DFT (r2SCAN) gives the Co3Ta/amorphous HfO2 interface (remark: a learned potential made the glass; this method failed a lab check: effective work function on HfO₂) an effective work function of 4.03 eV.
r²SCAN+rVV10 predicts that orthorhombic Mg3Ni2Hg2 in Cmmm has a shear modulus of 22 GPa and a Young's modulus of 58 GPa.
r²SCAN+rVV10 with HSE06 band edges predicts that a F-43m BeSe (110)/Ima2 Ca2Al2O5 (010) stack has a valence offset (film less substrate) of 2.19 eV and a conduction offset (film less substrate) of 0.24 eV.
r²SCAN+D3(BJ) gives a hafnium-on-gallium substitution (site 2 of 2) in gamma-GaSe (sublattice concentration 1/14) a net spin moment of the cell of 1 μB and a largest spin moment on one atom of 0.366 μB.
PET-MAD-S 1.6 (machine-learned potential) predicts that orthorhombic Ti2NbN3 in Immm has a volume of 9.9 Å³/atom.
PET-OMAD-S (machine-learned potential) predicts that rhombohedral V2AlC in R3m has an elastic Debye temperature of 708.7 K. Experimentally, V2AlC (211 MAX phase, P63/mmc) has a Debye temperature of 681 K (calorimetric).
DFT (r2SCAN) predicts that monoclinic Sr2RhF7 in P2_1/c (at T = 300 K) has a lattice thermal conductivity (a) of 1.2 W/(m K), a lattice thermal conductivity (b) of 1.2 W/(m K) and a lattice thermal conductivity (c) of 1.2 W/(m K).
hybrid DFT (HSE06) gives monoclinic C8H18O4S4 in C2/c a calculated least direct gap of 5.24 eV and a calculated band gap with spin-orbit coupling of 5.21 eV.
DFT (r2SCAN) predicts that Sr5Al5Sb in P-6m2 has a colour CIELAB (L*) of 75, a colour CIELAB (a*) of 6, a colour CIELAB (b*) of -1 and a colour CIELAB (C*) of 6.
DFT (r2SCAN) predicts that MgZrAgAu in F-43m has a shear modulus of 38.4 GPa, a Young's modulus of 104 GPa, a Poisson ratio of 0.35, a density of 9.31 g/cm³, a hydrostatic bulk modulus of 115 GPa and a universal anisotropy index of 1.5.
hybrid DFT (HSE06) predicts that an I-42d ZnSnSb2 (110)/P-4m2 InGaSb2 (100) [zincblende (110)] stack (remark: not checked against measurements) has a valence offset (film less substrate) of 0.00 eV and a conduction offset (film less substrate) of 0.25 eV.
DFT (r2SCAN) predicts that monoclinic Ag5Ga in C2/m has an interband ε2 (3 eV) of 3.6 and an interband ε2 (5 eV) of 3.8.
DFT (r2SCAN) predicts that the 121Sb Mössbauer spectrum of HfZr2Ni4Sb4 in I-42m has a mean isomer shift against InSb of 2.21 mm/s.
DFT (r2SCAN) predicts that cubic Ta6MnAl in Pm-3 has a colour CIELAB (L*) of 84, a colour CIELAB (a*) of 0.00, a colour CIELAB (b*) of 5 and a colour CIELAB (C*) of 5.
DFT (r2SCAN) gives tetragonal Au4InBiSb2 in I4/mmm an interband ε2 (3 eV) of 6.1 and an interband ε2 (5 eV) of 3.1.
r²SCAN+rVV10 predicts that the Im-3m Mo (110)/C2/c BeP2 (11-1) interface (remark: this method failed a lab check: work of separation) has a work of separation of 2.53 J/m².
DFT (r2SCAN) predicts that V3NiC in P21/m has a magnetisation of 0.044 T and a spin polarisation at Fermi level of -5 %.
DFT (r2SCAN) gives a lead-on-sodium substitution in tetragonal ordered Cs0.5Rb0.5NaS in P4mm (sublattice concentration 1/8) a net spin moment of the cell of 1 μB and a largest spin moment on one atom of 0.256 μB.
HSE06 with spin–orbit coupling predicts that hole-type charge carriers in monoclinic KScF4 in C2/m (remark: The holes are so heavy that they may hop rather than move in bands, which the calculation assumes) has a Seebeck coefficient at 900 K (doping 1e+18 per cm³) of 889 μV/K, a Seebeck coefficient at 900 K (doping 1e+19 per cm³) of 690 μV/K, a Seebeck coefficient at 900 K (doping 1e+20 per cm³) of 492 μV/K and a Seebeck coefficient at 900 K (doping 1e+21 per cm³) of 293 μV/K.
r²SCAN+U shifted to the HSE06 gap gives triclinic Fe3Pa(BO3)4 in P1 a refractive index at 589 nm (at 51° from b) of 1.44, a refractive index at 589 nm (at 20° from c) of 1.98 and a refractive index at 589 nm (at 36° from a) of 2.11.
DFT (r2SCAN) predicts that Sr2ScSnO6 in Fm-3m has a reflectance (450 nm) of 7 %, a reflectance (550 nm) of 5 %, a reflectance (633 nm) of 3 % and a reflectance (650 nm) of 2 %.
hybrid DFT (HSE06) gives trigonal LuAl2Si2 in P-3m1 (-0.8% isotropic strain within the (0001) plane) a lowest optical phonon at the zone centre (negative if imaginary) of 155.8 cm⁻¹.
TPSS predicts that orthorhombic Ti5Ge in Cmmm (remark: doubtful: it includes the strain energy of another functional's geometry) has a formation energy of -0.29 eV/atom.
hybrid DFT (HSE06) predicts that a vacancy of N next to interstitial H in BN in F-43m (remark: the atom fills the vacancy; v_N–H_i can rearrange into a lower defect) has a net spin moment (charge +2) of 0 μB.
r²SCAN+rVV10 predicts that non-crystalline GaGeSe (atomic ratio Ga:Ge:Se = 26:40:34) (remark: a learned potential made the glass; this method failed its lab check; its conductivities tend to be low) has a Allen-Feldman thermal conductivity (100 K) of 0.241 W/(m K), a Allen-Feldman thermal conductivity (150 K) of 0.267 W/(m K), a Allen-Feldman thermal conductivity (200 K) of 0.278 W/(m K), a Allen-Feldman thermal conductivity (250 K) of 0.284 W/(m K), a Allen-Feldman thermal conductivity (400 K) of 0.290 W/(m K) and a Allen-Feldman thermal conductivity (500 K) of 0.292 W/(m K).
r²SCAN+rVV10 gives rhombohedral Cs4LaCe3Se8 in R-3m a net magnetic moment of 0.06 μB/atom.
r²SCAN+rVV10 predicts that triclinic C18H20CuN2O10S2 in P-1 has an electrons per atom (filled shells, N 2p) of 3.3, a band centre from the valence band top (filled shells, N 2p) of -5.30 eV, an electrons per atom (filled shells, H 1s) of 0.6, a band centre from the valence band top (filled shells, H 1s) of -5.95 eV, an electrons per atom (filled shells, Cu 3d) of 9.2 and a band centre from the valence band top (filled shells, Cu 3d) of -2.42 eV.
r²SCAN+DMFT at 600 K with a fixed double counting, paramagnetic predicts that orthorhombic FeGaSi in Fddd has a paramagnet's gap by DMFT of 0.0 eV.
DFT (r2SCAN) predicts that tetragonal CaAg6Ge2 in P4/mmm has a volume of 19.1 Å³/atom.
DFT (r2SCAN) gives cubic Au2AgIn in Fm-3m a colour CIELAB (L*) of 86, a colour CIELAB (a*) of 2, a colour CIELAB (b*) of -4 and a colour CIELAB (C*) of 5.
hybrid DFT (HSE06) predicts that copper at an interstitial site in argyrodite Ag7PS6 has a transition level above valence band (+1/0) of 1.95 eV and a transition level below conduction band (+1/0) of 0.01 eV.
DFT (r2SCAN) predicts that monoclinic BeTi4O9 in C2/c has an electronic permittivity by r2SCAN of 5.96.